DFT results

Formula & Space group & Functional & Result \\
\hline
YMg$_{11}$Au intermetallic & C2/m, no. 12 & r2SCAN meta-GGA & energy above the convex hull 26 meV/atom; cohesive energy 2.18 eV/atom; DOS(E$_F$) 0.36 per eV per atom; γ$_{bare}$ 11.2 mJ/(mol K²); theoretical density 3.16 g/cm^3; formation energy per atom including spin-orbit coupling -0.153 eV/atom \\
Sr3GaAlSi2 & Imm2 & r2SCAN meta-GGA & energy above the convex hull 0.0 meV/atom; cohesive energy 3.56 eV/atom; DOS(E$_F$) 0.27 per eV per atom; γ$_{bare}$ 4.55 mJ/(mol K²); theoretical density 3.60 g/cm^3 \\